ordered CdSnAs$_{0.5}$P$_{1.5}$ (C2, no. 5), n-type carriers | r2SCAN with spin–orbit coupling (remark: The undoped crystal's own electrons and holes change the coefficient by 10 μV/K or more up to 10¹⁸ per cm³ at 900 K, and the second set's often at heavier doping and lower temperature too. Those values hang on the gap, and on giving electrons and holes the same relaxation time. r2SCAN usually makes a gap too narrow. HSE06 gives these bands a gap of 0.99 eV) | highest power factor over relaxation time (with a coefficient of at least 100 microvolt per K, 900 K): 5.0 ×10¹⁰ W/(m K² s)
La$_{4}$O$_{4}$Se$_{3}$ (Amm2, no. 38), n-type carriers | HSE06 with spin–orbit coupling | highest power factor over relaxation time (300 K): 15 ×10¹⁰ W/(m K² s) | highest power factor over relaxation time (600 K): 44 ×10¹⁰ W/(m K² s) | highest power factor over relaxation time (900 K): 71 ×10¹⁰ W/(m K² s)
ZnScF$_{5}$ (C2/c, no. 15), n-type carriers | r2SCAN with spin–orbit coupling | highest power factor over relaxation time (300 K): 3.3 ×10¹⁰ W/(m K² s) | highest power factor over relaxation time (600 K): 7.6 ×10¹⁰ W/(m K² s) | highest power factor over relaxation time (900 K): 11 ×10¹⁰ W/(m K² s)
La$_{2}$YScO$_{6}$ (P2$_{1}$/c, no. 14), n-type carriers | r2SCAN with spin–orbit coupling | highest power factor over relaxation time (300 K): 5.6 ×10¹⁰ W/(m K² s) | highest power factor over relaxation time (600 K): 12 ×10¹⁰ W/(m K² s)
Ba$_{2}$SiP$_{2}$ (P2$_{1}$/c, no. 14), n-type carriers | HSE06 with spin–orbit coupling | highest power factor over relaxation time (300 K): 6.1 ×10¹⁰ W/(m K² s) | highest power factor over relaxation time (600 K): 17 ×10¹⁰ W/(m K² s) | highest power factor over relaxation time (900 K): 28 ×10¹⁰ W/(m K² s)
CsK$_{2}$Sc(PO$_{4}$)$_{2}$ (P-3m1, no. 164), holes in the valence band | r2SCAN with spin–orbit coupling | highest power factor over relaxation time (300 K): 24 ×10¹⁰ W/(m K² s) | highest power factor over relaxation time (600 K): 29 ×10¹⁰ W/(m K² s) | highest power factor over relaxation time (900 K): 28 ×10¹⁰ W/(m K² s)
Ba$_{5}$Bi$_{2}$O$_{2}$ (P4/mmm, no. 123), holes in the valence band | r2SCAN with spin–orbit coupling (remark: The undoped crystal's own electrons and holes change the coefficient by 10 μV/K or more up to 10¹⁸ per cm³ at 300 K, up to 10¹⁹ at 600 K and up to 10¹⁹ at 900 K, and the second set's often at heavier doping and lower temperature too. Those values hang on the gap, and on giving electrons and holes the same relaxation time. r2SCAN usually makes a gap too narrow. HSE06 gives these bands a gap of 0.16 eV) | highest power factor over relaxation time (300 K): 2.3 ×10¹⁰ W/(m K² s) | highest power factor over relaxation time (600 K): 7.8 ×10¹⁰ W/(m K² s) | highest power factor over relaxation time (900 K): 14 ×10¹⁰ W/(m K² s)
NaMgH3 (Pnma), holes | r2SCAN with spin–orbit coupling | highest power factor over relaxation time (300 K): 13 ×10¹⁰ W/(m K² s) | highest power factor over relaxation time (600 K): 38 ×10¹⁰ W/(m K² s) | highest power factor over relaxation time (900 K): 59 ×10¹⁰ W/(m K² s)
BaLaMgSbO$_{6}$ (F-43m, no. 216), n-type carriers | r2SCAN with spin–orbit coupling (remark: The electrons are so heavy that they may hop rather than move in bands, which the calculation assumes) | highest power factor over relaxation time (300 K): 3.2 ×10¹⁰ W/(m K² s) | highest power factor over relaxation time (600 K): 2.2 ×10¹⁰ W/(m K² s) | highest power factor over relaxation time (900 K): 1.8 ×10¹⁰ W/(m K² s)
ThO2 (Fm-3m), electrons | r2SCAN with spin–orbit coupling | highest power factor over relaxation time (300 K): 68 ×10¹⁰ W/(m K² s) | highest power factor over relaxation time (600 K): 96 ×10¹⁰ W/(m K² s) | highest power factor over relaxation time (900 K): 110 ×10¹⁰ W/(m K² s)
Ca$_{2}$GaGeN (P2$_{1}$/m, no. 11), holes in the valence band | HSE06 with spin–orbit coupling | highest power factor over relaxation time (with a coefficient of at least 100 microvolt per K, 600 K): 20 ×10¹⁰ W/(m K² s)
CsTaB$_{2}$O$_{6}$ (Pmn2$_{1}$, no. 31), n-type carriers | HSE06 with spin–orbit coupling | highest power factor over relaxation time (with a coefficient of at least 100 microvolt per K, 300 K): 5.1 ×10¹⁰ W/(m K² s)
B$_{6}$O (R-3m, no. 166), holes in the valence band | HSE06 with spin–orbit coupling | highest power factor over relaxation time (300 K): 12 ×10¹⁰ W/(m K² s) | highest power factor over relaxation time (600 K): 43 ×10¹⁰ W/(m K² s) | highest power factor over relaxation time (900 K): 88 ×10¹⁰ W/(m K² s)
PbSe$_{3}$ (P2$_{1}$/m, no. 11), n-type carriers | r2SCAN with spin–orbit coupling (remark: The undoped crystal's own electrons and holes change the coefficient by 10 μV/K or more up to 10¹⁸ per cm³ at 300 K, up to 10¹⁹ at 600 K and up to 10²⁰ at 900 K, and the second set's often at heavier doping and lower temperature too. Those values, of which some even have their sign reversed, hang on the gap, and on giving electrons and holes the same relaxation time. r2SCAN usually makes a gap too narrow. HSE06 gives these bands a gap of 0.39 eV) | highest power factor over relaxation time (600 K): 22 ×10¹⁰ W/(m K² s) | highest power factor over relaxation time (900 K): 37 ×10¹⁰ W/(m K² s)
CoP$_{3}$ skutterudite, n-type carriers | HSE06 with spin–orbit coupling | highest power factor over relaxation time (with a coefficient of at least 100 microvolt per K, 300 K): 8.9 ×10¹⁰ W/(m K² s)
BaYGaS$_{4}$ (P2$_{1}$/m, no. 11), n-type carriers | r2SCAN with spin–orbit coupling | highest power factor over relaxation time (300 K): 3.5 ×10¹⁰ W/(m K² s) | highest power factor over relaxation time (600 K): 9.3 ×10¹⁰ W/(m K² s) | highest power factor over relaxation time (900 K): 16 ×10¹⁰ W/(m K² s)
Ba$_{2}$SrF$_{6}$ (Immm, no. 71), n-type carriers | HSE06 with spin–orbit coupling | highest power factor over relaxation time (with a coefficient of at least 100 microvolt per K, 900 K): 15 ×10¹⁰ W/(m K² s)
La$_{2}$MgPtO$_{6}$ (R-3, no. 148), n-type carriers | r2SCAN with spin–orbit coupling | highest power factor over relaxation time (300 K): 15 ×10¹⁰ W/(m K² s) | highest power factor over relaxation time (600 K): 29 ×10¹⁰ W/(m K² s) | highest power factor over relaxation time (900 K): 34 ×10¹⁰ W/(m K² s)
NbSeCl$_{3}$ (P2/c, no. 13), n-type carriers | HSE06 with spin–orbit coupling | highest power factor over relaxation time (300 K): 6.7 ×10¹⁰ W/(m K² s) | highest power factor over relaxation time (600 K): 11 ×10¹⁰ W/(m K² s) | highest power factor over relaxation time (900 K): 11 ×10¹⁰ W/(m K² s)
ordered Mg$_{0.75}$Zn$_{0.25}$Se (P-43m, no. 215), n-type carriers | r2SCAN with spin–orbit coupling | highest power factor over relaxation time (300 K): 1.8 ×10¹⁰ W/(m K² s) | highest power factor over relaxation time (600 K): 4.9 ×10¹⁰ W/(m K² s) | highest power factor over relaxation time (900 K): 10 ×10¹⁰ W/(m K² s)
Sr$_{2}$(SeO$_{4}$)F$_{2}$ (C2/c, no. 15), holes in the valence band | r2SCAN with spin–orbit coupling | highest power factor over relaxation time (300 K): 8.7 ×10¹⁰ W/(m K² s) | highest power factor over relaxation time (600 K): 14 ×10¹⁰ W/(m K² s) | highest power factor over relaxation time (900 K): 16 ×10¹⁰ W/(m K² s)
ZnPSeS$_{2}$ (C2/m, no. 12), n-type carriers | r2SCAN with spin–orbit coupling | highest power factor over relaxation time (300 K): 11 ×10¹⁰ W/(m K² s) | highest power factor over relaxation time (600 K): 36 ×10¹⁰ W/(m K² s) | highest power factor over relaxation time (900 K): 63 ×10¹⁰ W/(m K² s)
K$_{3}$MoO$_{3}$(PO$_{4}$) (C2/m, no. 12), holes in the valence band | HSE06 with spin–orbit coupling (remark: The holes are so heavy that they may hop rather than move in bands, which the calculation assumes) | highest power factor over relaxation time (300 K): 1.9 ×10¹⁰ W/(m K² s) | highest power factor over relaxation time (600 K): 1.3 ×10¹⁰ W/(m K² s) | highest power factor over relaxation time (900 K): 1.4 ×10¹⁰ W/(m K² s)
CaGa$_{2}$TeO$_{6}$ (C2/c, no. 15), holes in the valence band | HSE06 with spin–orbit coupling | highest power factor over relaxation time (300 K): 17 ×10¹⁰ W/(m K² s) | highest power factor over relaxation time (600 K): 23 ×10¹⁰ W/(m K² s) | highest power factor over relaxation time (900 K): 21 ×10¹⁰ W/(m K² s)
ordered AgCd$_{0.5}$Zn$_{1.5}$GaS$_{4}$ (P1, no. 1), holes in the valence band | r2SCAN with spin–orbit coupling | highest power factor over relaxation time (300 K): 9.5 ×10¹⁰ W/(m K² s) | highest power factor over relaxation time (600 K): 22 ×10¹⁰ W/(m K² s) | highest power factor over relaxation time (900 K): 28 ×10¹⁰ W/(m K² s)
CuSi$_{2}$P$_{3}$ (Cc, no. 9), holes in the valence band | r2SCAN with spin–orbit coupling (remark: The undoped crystal's own electrons and holes change the coefficient by 10 μV/K or more up to 10¹⁸ per cm³ at 600 K and up to 10¹⁹ at 900 K, and the second set's often at heavier doping and lower temperature too. Those values, of which some even have their sign reversed, hang on the gap, and on giving electrons and holes the same relaxation time. r2SCAN usually makes a gap too narrow. HSE06 gives these bands a gap of 0.98 eV) | highest power factor over relaxation time (300 K): 14 ×10¹⁰ W/(m K² s) | highest power factor over relaxation time (600 K): 29 ×10¹⁰ W/(m K² s) | highest power factor over relaxation time (900 K): 42 ×10¹⁰ W/(m K² s)
Al$_{2}$GeTe (I-42d, no. 122), holes in the valence band | r2SCAN with spin–orbit coupling | highest power factor over relaxation time (300 K): 10 ×10¹⁰ W/(m K² s) | highest power factor over relaxation time (600 K): 35 ×10¹⁰ W/(m K² s) | highest power factor over relaxation time (900 K): 61 ×10¹⁰ W/(m K² s)
Na2SrP4O12 (P4/nbm), electrons | r2SCAN with spin–orbit coupling | highest power factor over relaxation time (300 K): 3.0 ×10¹⁰ W/(m K² s) | highest power factor over relaxation time (600 K): 8.3 ×10¹⁰ W/(m K² s) | highest power factor over relaxation time (900 K): 16 ×10¹⁰ W/(m K² s)
BaLaCuSeS$_{2}$ (Cmcm, no. 63), n-type carriers | HSE06 with spin–orbit coupling | highest power factor over relaxation time (300 K): 3.7 ×10¹⁰ W/(m K² s) | highest power factor over relaxation time (600 K): 10 ×10¹⁰ W/(m K² s) | highest power factor over relaxation time (900 K): 18 ×10¹⁰ W/(m K² s)
ordered MgSe$_{0.5}$S$_{0.5}$ (P-4m2, no. 115), n-type carriers | HSE06 with spin–orbit coupling | highest power factor over relaxation time (300 K): 2.1 ×10¹⁰ W/(m K² s) | highest power factor over relaxation time (600 K): 7.7 ×10¹⁰ W/(m K² s) | highest power factor over relaxation time (900 K): 16 ×10¹⁰ W/(m K² s)
Ba3Y4O9 (R32), holes | HSE06 with spin–orbit coupling (remark: The holes are so heavy that they may hop rather than move in bands, which the calculation assumes) | highest power factor over relaxation time (300 K): 8.3 ×10¹⁰ W/(m K² s) | highest power factor over relaxation time (600 K): 11 ×10¹⁰ W/(m K² s)
CaSnV$_{2}$O$_{8}$ (C2/m, no. 12), n-type carriers | HSE06 with spin–orbit coupling | highest power factor over relaxation time (300 K): 17 ×10¹⁰ W/(m K² s) | highest power factor over relaxation time (600 K): 29 ×10¹⁰ W/(m K² s) | highest power factor over relaxation time (900 K): 33 ×10¹⁰ W/(m K² s)